Simulation summary

Crystal, Symmetry, System, Functional, Remark, Result
CoB, Pnma, -3% biaxial strain in the (010) plane, HSEsol, -, DOS within ~0.2 eV of E_F 0.036 states/eV per atom; strain energy 26.60 meV/atom; average in-plane stress (tensile positive) -20.32 GPa
Ir2Ni, -, "(001) film, about 12 Å thick ({110} on the underlying cubic axes)", r2SCAN-L, -, DOS within ~0.2 eV of E_F 1.470 states/eV per atom
Zr5Pt3, P-4m2, -, r2SCAN-L, -, DOS within ~0.2 eV of E_F 0.766 states/eV per atom
V3W2, C2/m, -, r2SCAN, -, "DOS within ~0.2 eV of E_F 1.043 states/eV per atom; G_VRH 59.78 GPa; polycrystalline Young's modulus (Hill) 165.7 GPa; Poisson's ratio from the Hill-averaged bulk and shear moduli 0.386; speed of sound (longitudinal, polycrystalline) 5.151 km/s; speed of sound (shear waves, polycrystal) 2.223 km/s"
Al2AuZr, No. 123, -, optB88-vdW, -, DOS within ~0.2 eV of E_F 0.415 states/eV per atom; avg. Fermi velocity v_F 5.911 10⁵ m/s
InAuCuPd, No. 47, at 3 GPa, vdW-DF-C09, -, DOS within ~0.2 eV of E_F 0.376 states/eV per atom; avg. Fermi velocity v_F 7.537 10⁵ m/s
HfAuLi2, F-43m, -, r2SCAN, -, DOS within ~0.2 eV of E_F 1.229 states/eV per atom; avg. Fermi velocity v_F 1.487 10⁵ m/s
CuPd2Mg, No. 123, -, HSE06, -, DOS within ~0.2 eV of E_F 0.140 states/eV per atom
PdNiGe2, No. 11, -, HSE06, -, DOS within ~0.2 eV of E_F 0.238 states/eV per atom
Ba2In5Al3, P-4m2, -0.75% biaxial strain in the (001) plane, MGGAC, doubtful, DOS within ~0.2 eV of E_F 0.213 states/eV per atom
Ti6ZnGa, Pm-3, -, HSEsol, -, DOS within ~0.2 eV of E_F 0.509 states/eV per atom; G_VRH 81.70 GPa; polycrystalline Young's modulus (Hill) 202.7 GPa; C11 249.7 GPa; C12 70.66 GPa; C44 76.85 GPa
delafossite CoPtO2, -, at 5 GPa, PBEsol, -, DOS within ~0.2 eV of E_F 0.161 states/eV per atom; avg. Fermi velocity v_F 6.483 10⁵ m/s
TiSe2, No. 186, "+1.6% biaxial strain in the (0001) plane, other dimensions held", OFR2, -, DOS within ~0.2 eV of E_F 0.281 states/eV per atom
AuKCs2F6, No. 225, -, r2SCAN, "doubtful: a missing or small moment may come from starting with too little spin, or none", DOS within ~0.2 eV of E_F 1.052 states/eV per atom
ZrHfS2Te2, No. 8, -1% biaxial strain in the (100) plane, LDA, -, DOS within ~0.2 eV of E_F 0.143 states/eV per atom
InRhU, No. 189, -, HSE06, -, DOS within ~0.2 eV of E_F 0.648 states/eV per atom; spin polarization near the Fermi level 10.93 %; highest spin moment of any atom 2.078 Bohr magnetons
(10-10)-oriented AgIr2Mg6 surface, No. 164, 7.9 Å film, HSE12s, doubtful, DOS within ~0.2 eV of E_F 0.326 states/eV per atom
(101)-oriented WVGe4 surface, No. 123, 9.1 Å film, HSE06, -, DOS within ~0.2 eV of E_F 0.432 states/eV per atom
CuSbTe2, No. 38, -, HSE06, -, DOS within ~0.2 eV of E_F 0.325 states/eV per atom; avg. Fermi velocity v_F 7.581 10⁵ m/s
In7Sn3, C2/m, -, vdW-DF-cx, -, DOS within ~0.2 eV of E_F 0.487 states/eV per atom
NbSeTe, -, "two-dimensional crystal, two layers, turned 180°, Se over Nb", rev-vdW-DF2, -, DOS within ~0.2 eV of E_F 1.044 states/eV per atom
(110)-oriented CuPt5 surface, No. 12, 10.7 Å film, optB88-vdW, -, DOS within ~0.2 eV of E_F 1.317 states/eV per atom
Ni3Co, No. 187, +0.5% biaxial strain in the (0001) plane, N12, "doubtful: the average over energy may be far from the value at the Fermi level itself, and can even change the other way", DOS within ~0.2 eV of E_F 1.486 states/eV per atom
IrBa, No. 166, at 6 GPa, HSE06, -, DOS within ~0.2 eV of E_F 0.439 states/eV per atom; highest spin moment of any atom 0.085 Bohr magnetons
GaSn2Sb, I-42d, "(110) surface, 6.7 Å film", PBEsol, -, DOS within ~0.2 eV of E_F 0.252 states/eV per atom
Ga2Pd4CdMg, No. 123, -, r2SCAN+rVV10, -, DOS within ~0.2 eV of E_F 0.367 states/eV per atom
Sn2AgNi5, No. 38, -, HISS, -, DOS within ~0.2 eV of E_F 0.376 states/eV per atom
AlCoRu, No. 63, +0.8% biaxial strain in the (001) plane, PBEsol, -, DOS within ~0.2 eV of E_F 0.907 states/eV per atom; spin polarization near the Fermi level -17.30 %; highest spin moment of any atom 1.579 Bohr magnetons; strain energy 1.965 meV/atom; average in-plane stress (tensile positive) 3.137 GPa
(111)-oriented In2Ni6C surface, No. 225, 4.3 Å film, PBEsol, -, DOS within ~0.2 eV of E_F 0.489 states/eV per atom
NbVFe, Imma, -, PBEsol+SOC, -, DOS within ~0.2 eV of E_F 1.301 states/eV per atom
UBN, No. 63, -, PBEsol, -, DOS within ~0.2 eV of E_F 1.170 states/eV per atom
ZrHfCN, No. 99, -, r2SCAN, -, DOS within ~0.2 eV of E_F 0.196 states/eV per atom